{"formula": "hafnium(IV) nitride (Hf3N4)", "sg": "C2/m, no. 12", "experimental value": "Hf3N4 (cubic (c-Hf3N4), I-43d): density = 13.06 g/cm³", "xc": "r2SCAN meta-GGA", "density [g/cm^3]": 10.69, "energy relative to the most stable decomposition products [meV per atom]": -86, "atomization energy per atom [eV atom⁻¹]": 7.34}